r2SCAN+rVV10 run on Bi1 Li4 Rb2 Sb1 (Pmm2) finished: mean Bader atomic volume of rubidium = 34.2 Å³, mean Bader atomic volume of lithium = 4.5 Å³, mean Bader atomic volume of bismuth = 77.2 Å³, mean Bader atomic volume of antimony = 75.1 Å³
DFT (r2SCAN) run on Al2 Co1 (I4/mmm) finished: mean Bader atomic volume of cobalt = 20.4 Å³, mean Bader atomic volume of aluminum = 9.0 Å³
r2SCAN+rVV10 run on Cs2 S2 Te1 Ti1 (Cmcm) finished: mean Bader atomic volume of cesium = 37.3 Å³, mean Bader atomic volume of titanium = 10.2 Å³, mean Bader atomic volume of tellurium = 53.3 Å³, mean Bader atomic volume of sulfur = 30.7 Å³
DFT (r2SCAN) run on Co2 P1 Si1 (P2_1/c) finished: mean Bader atomic volume of cobalt = 10.6 Å³, mean Bader atomic volume of silicon = 11.2 Å³, mean Bader atomic volume of phosphorus = 12.8 Å³